First-principles data

crystal	symmetry	method	result
AgBi6S9	No. 12	r2SCAN+rVV10	occupation n_4d per Ag atom 9.8; occupied Ag 4d band center relative to the Fermi level -4.14 eV; occupation n_6s per Bi atom 1.9; occupied Bi 6s band center relative to the Fermi level -11.51 eV; occupation n_6p per Bi atom 2.3; occupation n_3p per S atom 4.7
BaNi2Ge2	No. 139	r²SCAN	occupation n_5p per Ba atom 6.0; occupied Ba 5p band center relative to the Fermi level -13.71 eV; occupation n_3d per Ni atom 8.9; occupied Ni 3d band center relative to the Fermi level -2.12 eV; occupation n_4s per Ge atom 1.6; occupied Ge 4s band center relative to the Fermi level -8.84 eV
HfFe6Al6	No. 71	r²SCAN	occupation n_5d per Hf atom 3.2; occupied Hf 5d band center relative to the Fermi level -2.52 eV; occupation n_3d per Fe atom 6.8; occupied Fe 3d band center relative to the Fermi level -2.48 eV; occupation n_3p per Al atom 2.4; occupied Al 3p band center relative to the Fermi level -3.66 eV
strontium magnesium fluoride	No. 4	r²SCAN	occupation n_2p per F atom 5.8; fluorine 2p band centre (filled states only, valence band top at zero) -1.30 eV
BaBr2·2H2O	No. 15	r²SCAN	occupation n_4p per Br atom 5.7; bromine 4p band centre (filled states only, valence band top at zero) -0.76 eV
Cs2SnTe4	No. 62	r2SCAN+rVV10	occupation n_5p per Cs atom 6.0; cesium 5p band centre (filled states only, valence band top at zero) -8.44 eV; occupation n_5s per Sn atom 1.4; tin 5s band centre (filled states only, valence band top at zero) -7.53 eV; occupation n_5p per Sn atom 2.3; occupation n_5s per Te atom 1.8
YNb6Sn6	No. 191	r²SCAN	occupation n_4d per Y atom 2.2; occupied Y 4d band center relative to the Fermi level -1.93 eV; occupation n_4d per Nb atom 4.3; occupied Nb 4d band center relative to the Fermi level -2.01 eV; occupation n_5s per Sn atom 1.3; occupied Sn 5s band center relative to the Fermi level -7.65 eV
Hg3MnTe4	P-43m	r2SCAN+rVV10	occupation n_5d per Hg atom 10; mercury 5d band centre (filled states only, valence band top at zero) -6.92 eV; occupation n_3d per Mn atom 5.4; manganese 3d band centre (filled states only, valence band top at zero) -3.20 eV; occupation n_5s per Te atom 1.9; tellurium 5s band centre (filled states only, valence band top at zero) -11.22 eV
Na4Yb2GeP4	Cc	r²SCAN	occupation n_5d per Yb atom 1.7; occupation n_4f per Yb atom 13.8; occupied Yb 4f band center relative to the Fermi level -0.21 eV; occupation n_4s per Ge atom 1.2; occupied Ge 4s band center relative to the Fermi level -10.65 eV; occupation n_4p per Ge atom 2.4
Sr2CaAg3Bi4	No. 115	r2SCAN+rVV10	occupation n_4d per Ag atom 9.9; occupied Ag 4d band center relative to the Fermi level -5.19 eV; occupation n_6s per Bi atom 1.9; occupied Bi 6s band center relative to the Fermi level -11.21 eV; occupation n_6p per Bi atom 4.2; occupied Bi 6p band center relative to the Fermi level -2.67 eV
RbAgFe2Br8	No. 147	r2SCAN+U+rVV10	occupation n_4p per Rb atom 6.0; rubidium 4p band centre (filled states only, valence band top at zero) -9.94 eV; occupation n_4d per Ag atom 9.9; silver 4d band centre (filled states only, valence band top at zero) -2.12 eV; occupation n_3d per Fe atom 6.0; iron 3d band centre (filled states only, valence band top at zero) -5.82 eV
NbVCrRu	No. 99	r²SCAN	occupation n_4d per Nb atom 4.2; occupied Nb 4d band center relative to the Fermi level -2.91 eV; occupation n_3d per V atom 3.8; occupied V 3d band center relative to the Fermi level -2.28 eV; occupation n_3d per Cr atom 5.2; occupied Cr 3d band center relative to the Fermi level -1.90 eV
CaMn2(P2O7)2	No. 1	r2SCAN+U	occupation n_3d per Mn atom 4.9; manganese 3d band centre (filled states only, valence band top at zero) -3.47 eV; occupation n_3p per P atom 1.1; phosphorus 3p band centre (filled states only, valence band top at zero) -5.55 eV; occupation n_2p per O atom 5.0; oxygen 2p band centre (filled states only, valence band top at zero) -3.25 eV
Na3Ag3CuCl8	No. 12	r2SCAN+U	occupation n_4d per Ag atom 9.9; silver 4d band centre (filled states only, valence band top at zero) -1.74 eV; occupation n_3d per Cu atom 9.3; copper 3d band centre (filled states only, valence band top at zero) -4.25 eV; occupation n_3p per Cl atom 5.6; chlorine 3p band centre (filled states only, valence band top at zero) -2.80 eV
Hf2AsS2	No. 166	r2SCAN+rVV10	occupation n_5d per Hf atom 2.8; occupation n_4s per As atom 1.5; occupied As 4s band center relative to the Fermi level -12.44 eV; occupation n_4p per As atom 3.9; occupied As 4p band center relative to the Fermi level -4.44 eV; occupation n_3p per S atom 4.5
Cr3FeP4	No. 6	r²SCAN	occupation n_3d per Cr atom 5.1; occupied Cr 3d band center relative to the Fermi level -2.49 eV; occupation n_3d per Fe atom 7.0; occupied Fe 3d band center relative to the Fermi level -1.95 eV; occupation n_3p per P atom 3.6; occupied P 3p band center relative to the Fermi level -4.26 eV
Ca3Co4O9	No. 1	r2SCAN+U	occupation n_3d per Co atom 6.9; cobalt 3d band centre (filled states only, valence band top at zero) -4.36 eV; occupation n_2p per O atom 5.2; oxygen 2p band centre (filled states only, valence band top at zero) -2.52 eV
La2Rh3ZnAs4	No. 115	r²SCAN	occupation n_5d per La atom 2.2; occupied La 5d band center relative to the Fermi level -2.85 eV; occupation n_4f per La atom 0.2; occupied La 4f band center relative to the Fermi level -1.82 eV; occupation n_4d per Rh atom 8.3; occupied Rh 4d band center relative to the Fermi level -2.74 eV
ZrNi2B2	Cmc21	r²SCAN	occupation n_4d per Zr atom 3.0; occupied Zr 4d band center relative to the Fermi level -3.01 eV; occupation n_3d per Ni atom 8.7; occupied Ni 3d band center relative to the Fermi level -2.55 eV; occupation n_2p per B atom 2.7; occupied B 2p band center relative to the Fermi level -4.02 eV
C6H15N3OP2	No. 147	r2SCAN+rVV10	occupation n_2p per C atom 3.2; carbon 2p band centre (filled states only, valence band top at zero) -5.73 eV; occupation n_1s per H atom 0.7; hydrogen 1s band centre (filled states only, valence band top at zero) -5.73 eV; occupation n_3p per P atom 2.0; phosphorus 3p band centre (filled states only, valence band top at zero) -4.51 eV
Pd2Ag3Au	No. 164	r²SCAN	occupation n_4d per Pd atom 9.4; occupied Pd 4d band center relative to the Fermi level -2.11 eV; occupation n_4d per Ag atom 9.9; occupied Ag 4d band center relative to the Fermi level -4.57 eV; occupation n_5d per Au atom 9.8; occupied Au 5d band center relative to the Fermi level -4.27 eV
Ba3AgNb2O9	No. 12	r²SCAN	occupation n_4d per Ag atom 9.4; silver 4d band centre (filled states only, valence band top at zero) -3.29 eV; occupation n_5p per Ba atom 5.9; barium 5p band centre (filled states only, valence band top at zero) -11.33 eV; occupation n_4d per Nb atom 2.6; niobium 4d band centre (filled states only, valence band top at zero) -4.06 eV
Rb5ScO4	No. 59	r²SCAN	occupation n_4p per Rb atom 6.0; rubidium 4p band centre (filled states only, valence band top at zero) -10.69 eV; occupation n_3d per Sc atom 1.4; scandium 3d band centre (filled states only, valence band top at zero) -1.01 eV; occupation n_2p per O atom 5.3; oxygen 2p band centre (filled states only, valence band top at zero) -0.75 eV
TbB12	Fm-3m	r²SCAN	occupation n_5d per Tb atom 2.0; occupied Tb 5d band center relative to the Fermi level -4.65 eV; occupation n_2p per B atom 2.3; occupied B 2p band center relative to the Fermi level -5.08 eV